Q: What does r²SCAN give for Ti3Zn4Al2 [C2/m]?
A: The mean interband ε2 from 800 to 2500 nm is 30.

Q: What does optB88-vdW give for NiCu3Al2 [Cmmm]?
A: The density of states within about 0.2 eV of the Fermi level is 0.370 states/eV per atom.

Q: What does r2SCAN+rVV10 give for Tl3NpTe4 [Cmmm]?
A: The sizes of spin moments (with spin-orbit coupling, Np) is 3.46 μB.

Q: What does r2SCAN+rVV10 give for Tl2TeO2F4 [C2/m]?
A: The electron density of states mass is 1.2 m_e, the effective density of conduction states at 300 K is 3.1e+19 per cm³, the distance to the next conduction band is 2.20 eV, the hole mass is 2.1 m_e, the hole density of states mass is 4.9 m_e and the effective density of valence states at 300 K is 2.7e+20 per cm³.